NaZnP [P-6m2], temperature: 300; Boltzmann equation in PET-OMAD (on a structure that the potential relaxed and DFT didn't); free path beyond which half of the heat is carried at 300 K by the Boltzmann equation in a learned potential 10.0 nm